Simulation summary

- WSBr in F-43m: G0W0@r²SCAN, with spin-orbit coupling where it matters, at 300 K G0W0 hole density-of-states effective mass 16.99 m0